compound, symmetry, functional, unit-cell volume (14 atoms) [Å³]
calcium tantalum oxide (Ca₂TaO₄), I4/mmm, LDA, 181.4